| Formula | Space group | Theory | Result |
|---|---|---|---|
| CuSrBaSi3 | Fmmm | r2SCAN meta-GGA | unit cell volume (48 atoms) 1152 Å³; volume per atom 23.99 Å³ |
| MoOs2Al | Fm-3m | DFT-LDA | volume of the unit cell (Z = 4) 224.2 Å³ |
| C3H9AsN6O4 | P-1 | r2SCAN+rVV10 | unit-cell volume 431.0 Å³; number of atoms in the cell 46 |
| Li5AlO4 | Pmmn | r2SCAN meta-GGA | cell volume 182.9 Å³; number of formula units Z 2 |